DFT results

According to r²SCAN shifted to the HSE06 gap, Fr<sub>2</sub>ZnF<sub>5</sub> [P4/mmm, #123] has a computed blueshift of the absorption onset from the bandgap of 0.49 eV, a direct optical absorption onset E<sub>onset</sub> at 10 μm⁻¹ of 3.13 eV, a direct contribution to the absorption coefficient at 589 nm of 3.2 per μm and a limiting efficiency of a 0.5-micrometre-thick solar cell based on the direct absorption spectrum of 13.0 %.
At the r²SCAN+rVV10 shifted to the HSE06 gap level, Ca2SnSe4 [Pbam] shows a computed blueshift of the absorption onset from the bandgap of 0.50 eV, a direct optical absorption onset E<sub>onset</sub> at 10 μm⁻¹ of 2.14 eV, a direct contribution to the absorption coefficient at 589 nm of 9.2 per μm and a limiting efficiency of a 0.5-micrometre-thick solar cell based on the direct absorption spectrum of 17.1 %.
At the r²SCAN+rVV10 shifted to the HSE06 gap level, RaMg2Sb2 [P-3m1] shows a computed blueshift of the absorption onset from the bandgap of 0.60 eV, a direct optical absorption onset E<sub>onset</sub> at 10 μm⁻¹ of 2.13 eV, a direct contribution to the absorption coefficient at 589 nm of 7.8 per μm and a limiting efficiency of a 0.5-micrometre-thick solar cell based on the direct absorption spectrum of 15.0 %.
At the r²SCAN+U+rVV10 shifted to the HSE06 gap level, CsNiRuCl<sub>6</sub> [P312, #149] shows a computed blueshift of the absorption onset from the bandgap of 0.12 eV, a direct optical absorption onset E<sub>onset</sub> at 10 μm⁻¹ of 3.78 eV, a direct contribution to the absorption coefficient at 589 nm of 0.00 per μm and a limiting efficiency of a 0.5-micrometre-thick solar cell based on the direct absorption spectrum of 9.6 %.
According to r²SCAN shifted to the HSE06 gap, AgAuS<sub>2</sub> [P2<sub>1</sub>/c, #14] has a computed blueshift of the absorption onset from the bandgap of 0.54 eV, a direct optical absorption onset E<sub>onset</sub> at 10 μm⁻¹ of 1.79 eV and a limiting efficiency of a 0.5-micrometre-thick solar cell based on the direct absorption spectrum of 16.8 %.
According to r²SCAN+U shifted to the HSE06 gap, CaAg<sub>2</sub>CrF<sub>8</sub> [P2/m, #10] has a computed blueshift of the absorption onset from the bandgap of 0.16 eV, a direct optical absorption onset E<sub>onset</sub> at 10 μm⁻¹ of 0.84 eV, a direct contribution to the absorption coefficient at 589 nm of 0.16 per μm and a limiting efficiency of a 0.5-micrometre-thick solar cell based on the direct absorption spectrum of 14.0 %.
According to r²SCAN shifted to the HSE06 gap, ordered Zr<sub>0.5</sub>Ti<sub>0.5</sub>PdSn [Pm, #6] has a computed blueshift of the absorption onset from the bandgap of 0.66 eV, a direct optical absorption onset E<sub>onset</sub> at 10 μm⁻¹ of 1.52 eV, a direct contribution to the absorption coefficient at 589 nm of 71 per μm and a limiting efficiency of a 0.5-micrometre-thick solar cell based on the direct absorption spectrum of 13.4 %.
According to r²SCAN+rVV10 shifted to the HSE06 gap, Fr<sub>2</sub>SiP<sub>2</sub> [Ibam, #72] has a computed blueshift of the absorption onset from the bandgap of 0.54 eV, a direct optical absorption onset E<sub>onset</sub> at 10 μm⁻¹ of 2.81 eV, a direct contribution to the absorption coefficient at 589 nm of 0.00 per μm and a limiting efficiency of a 0.5-micrometre-thick solar cell based on the direct absorption spectrum of 11.5 %.
According to r²SCAN shifted to the HSE06 gap, CrCmS<sub>3</sub> [Pnma, #62] has a computed blueshift of the absorption onset from the bandgap of 0.54 eV, a direct optical absorption onset E<sub>onset</sub> at 10 μm⁻¹ of 2.13 eV, a direct contribution to the absorption coefficient at 589 nm of 9.3 per μm and a limiting efficiency of a 0.5-micrometre-thick solar cell based on the direct absorption spectrum of 21.2 %.
At the r²SCAN shifted to the HSE06 gap level, Ba<sub>3</sub>RuO<sub>6</sub> [P2<sub>1</sub>/c, #14] shows a computed blueshift of the absorption onset from the bandgap of 0.00 eV, a direct optical absorption onset E<sub>onset</sub> at 10 μm⁻¹ of 1.38 eV, a direct contribution to the absorption coefficient at 589 nm of 4.9 per μm and a limiting efficiency of a 0.5-micrometre-thick solar cell based on the direct absorption spectrum of 29.1 %.
According to r²SCAN+rVV10 shifted to the HSE06 gap, In4IBrCl2 [P2/m] has a computed blueshift of the absorption onset from the bandgap of 0.21 eV, a direct optical absorption onset E<sub>onset</sub> at 10 μm⁻¹ of 2.84 eV, a direct contribution to the absorption coefficient at 589 nm of 5.4 per μm and a limiting efficiency of a 0.5-micrometre-thick solar cell based on the direct absorption spectrum of 27.5 %.
At the r²SCAN shifted to the HSE06 gap level, ScAlCO [P6<sub>3</sub>mc, #186] shows a computed blueshift of the absorption onset from the bandgap of 1.30 eV, a direct optical absorption onset E<sub>onset</sub> at 10 μm⁻¹ of 3.70 eV, a direct contribution to the absorption coefficient at 589 nm of 0.00 per μm and a limiting efficiency of a 0.5-micrometre-thick solar cell based on the direct absorption spectrum of 0.8 %.
According to r²SCAN+rVV10 shifted to the HSE06 gap, Sr<sub>3</sub>Ge<sub>2</sub>P<sub>4</sub> [P2<sub>1</sub>/c, #14] has a computed blueshift of the absorption onset from the bandgap of 0.43 eV, a direct optical absorption onset E<sub>onset</sub> at 10 μm⁻¹ of 2.22 eV, a direct contribution to the absorption coefficient at 589 nm of 5.5 per μm and a limiting efficiency of a 0.5-micrometre-thick solar cell based on the direct absorption spectrum of 18.9 %.
At the r²SCAN+rVV10 shifted to the HSE06 gap level, Rb<sub>2</sub>KNpCl<sub>8</sub> [P2/m, #10] shows a computed blueshift of the absorption onset from the bandgap of 0.95 eV, a direct optical absorption onset E<sub>onset</sub> at 10 μm⁻¹ of 3.09 eV, a direct contribution to the absorption coefficient at 589 nm of 0.37 per μm and a limiting efficiency of a 0.5-micrometre-thick solar cell based on the direct absorption spectrum of 3.2 %.
According to r²SCAN+rVV10 shifted to the HSE06 gap, K<sub>3</sub>TaPoSe<sub>3</sub> [R3m, #160] has a computed blueshift of the absorption onset from the bandgap of 0.00 eV, a direct optical absorption onset E<sub>onset</sub> at 10 μm⁻¹ of 2.84 eV, a direct contribution to the absorption coefficient at 589 nm of 0.00 per μm and a limiting efficiency of a 0.5-micrometre-thick solar cell based on the direct absorption spectrum of 10.0 %.
According to r²SCAN shifted to the HSE06 gap with spin–orbit coupling, C<sub>12</sub>H<sub>36</sub>AgBiI<sub>12</sub>N<sub>4</sub> [P-1, #2] has a computed blueshift of the absorption onset from the bandgap of 0.01 eV, a direct optical absorption onset E<sub>onset</sub> at 10 μm⁻¹ of 2.41 eV, a direct contribution to the absorption coefficient at 589 nm of 2.3 per μm and a limiting efficiency of a 0.5-micrometre-thick solar cell based on the direct absorption spectrum of 20.9 %.